Formula  Symmetry  System  Functional  Remark  Result
CoRuAlSi  No. 47  -  r²SCAN  -  reflectance at 450 nm 48 %; reflectance at 550 nm 49 %; reflectance at 633 nm 46 %; reflectance at 650 nm 46 %
I4/mmm In(101) on P63/mmc BaNiO3(10-10)  -  -  r²SCAN+rVV10  this method failed a lab check: work of separation  work of separation W_sep 0.94 J m-2
Bi6Ti3TeO18  No. 1  hole-type charge carriers  r²SCAN with spin–orbit coupling  The holes are so heavy that they may hop rather than move in bands, which the calculation assumes  S at carrier concentration 1e+18 cm⁻³ and T = 900 K 818 μV K⁻¹; S at carrier concentration 1e+19 cm⁻³ and T = 900 K 619 μV K⁻¹; S at carrier concentration 1e+20 cm⁻³ and T = 900 K 421 μV K⁻¹; S at carrier concentration 1e+21 cm⁻³ and T = 900 K 221 μV K⁻¹
CuHg2AlSe4  I-4  -  MACE-MPA-0 (machine-learned potential)  -  ΔE_f -0.42 eV per atom